Simulation summary

* Ga3AlAs2Sb2 (space group P3m1): DFT (PBEsol) cell volume V 204.6 Å³, number of formula units Z 1
* Ba2Pd2Al3 (space group C2/m): DFT (r2SCAN) cell volume V (Z = 2) 342.0 Å³